{"compound": "RuVW", "space_group": "No. 129", "system": "(100) surface, 7.6 Å thick film", "method": "PBEsol+DMFT", "Sommerfeld constant [mJ/(mol K²)]": 9.795}
{"compound": "Al₄Ni", "space_group": "No. 166", "method": "PBEsol+DMFT", "Sommerfeld constant [mJ/(mol K²)]": 5.630}
{"compound": "CLaRu₂Zn₂", "space_group": "No. 123", "method": "PBEsol+DMFT", "Sommerfeld constant [mJ/(mol K²)]": 7.404}
{"compound": "HfTi2InB", "space_group": "P4/mmm", "method": "PBEsol+DMFT", "Sommerfeld constant [mJ/(mol K²)]": 9.690}
{"compound": "Pd2Co3Ni2", "space_group": "R3m", "system": "-2% biaxial strain in the (11-20) plane", "method": "PBEsol+DMFT", "Sommerfeld constant [mJ/(mol K²)]": 172.62}
{"compound": "AuNiPdSn₂", "space_group": "No. 156", "method": "PBEsol+DMFT", "Sommerfeld constant [mJ/(mol K²)]": 5.670}
{"compound": "Mo₂Ru", "space_group": "No. 123", "method": "PBEsol+DMFT", "Sommerfeld constant [mJ/(mol K²)]": 11.439}
{"compound": "Mo2CuAl", "space_group": "P4/mmm", "method": "PBEsol+DMFT", "Sommerfeld constant [mJ/(mol K²)]": 4.868}